hexagonal Gd2O2S (P-3m1); HSE06; conventional cell volume 85.77 Å³; number of atoms in the cell 5
EuNi2Ge2 (I4/mmm); PBE; conventional cell volume 172.1 Å³; number of formula units Z 2; volume per atom 17.21 Å³
CaFeAs2O7 (P21/c); r2SCAN+U; conventional cell volume 594.4 Å³; number of formula units Z 4; volume per atom 13.51 Å³
gold lead phosphide Au4PbP10 (R3m, rhombohedral); r2SCAN; conventional cell volume (hexagonal axes) 926.5 Å³; number of atoms in the cell 45
BiTaSeS2 (Pma2, orthorhombic); r2SCAN+D4; conventional cell volume (Z = 4) 442.0 Å³
tetragonal BiOI (P4/nmm); MS2; conventional cell volume 153.6 Å³; number of formula units Z 2; volume per atom 25.60 Å³
Zr2Au (C2/m); HSE06; conventional cell volume (Z = 4) 253.3 Å³
La4Zn4SiGe3 (C2, monoclinic); SG4; conventional cell volume 529.9 Å³; number of formula units Z 2
Zr-Pt-Bi compound Zr2Pt2Bi (P4/mbm, tetragonal); r2SCAN; conventional cell volume 204.6 Å³; number of formula units Z 2; volume per atom 20.46 Å³
Ag-Cu-Ni compound Ag4CuNi4 (C2/m, monoclinic); PBEsol; conventional cell volume (18 atoms) 239.1 Å³; volume per atom 13.28 Å³
Mg-Pt-Al compound Mg3Pt4Al (P4/mmm, tetragonal); r2SCAN; conventional cell volume (Z = 1) 121.8 Å³
Ca-Au-Zn compound Ca2AuZn2 (Immm, orthorhombic); PBEsol; conventional cell volume 218.1 Å³; number of formula units Z 2
ZrGeO4 (I41/a); HSE06; conventional cell volume (Z = 4) 249.5 Å³
Pt-Ni compound Pt5Ni7 (Cm, monoclinic); PBEsol; conventional cell volume 299.2 Å³; number of formula units Z 2; volume per atom 12.47 Å³
Ag-Zr compound Ag8Zr (I4/mmm, tetragonal); SevenNet-l3i5 (machine-learned potential); conventional cell volume 335.7 Å³; number of formula units Z 2
antiperovskite Ca3NBi (Pm-3m); PET-OMAD-S (machine-learned potential); conventional cell volume (5 atoms) 113.6 Å³
disilver trioxide (Fdd2, orthorhombic); PBEsol; conventional cell volume (Z = 8) 493.1 Å³
chalcopyrite CuGaSe2 (I-42d); LDA; conventional cell volume 332.2 Å³; number of atoms in the cell 16
Mn-Fe-Co-Ni compound MnFe2Co8Ni (Cmm2, orthorhombic); MEAM (force field); conventional cell volume 270.7 Å³; number of atoms in the cell 24
Mg-Pt-Cu-Ga compound MgPtCuGa (F-43m, cubic); SG4; conventional cell volume 229.5 Å³; number of formula units Z 4; volume per atom 14.35 Å³
Hf2Zr2CN3 (P-3m1, trigonal); PBEsol; conventional cell volume (8 atoms) 94.60 Å³
CsGa27Ge25Te26 (R3, rhombohedral); r2SCAN+rVV10; conventional cell volume (hexagonal axes, 237 atoms) 7383 Å³
Bi2TeO6 (R-3); PBEsol; conventional cell volume (hexagonal axes, 27 atoms) 418.1 Å³; volume per atom 15.49 Å³
InCrO4Cl (P4/n, tetragonal); r2SCAN+rVV10; conventional cell volume 230.0 Å³; number of formula units Z 2; volume per atom 16.43 Å³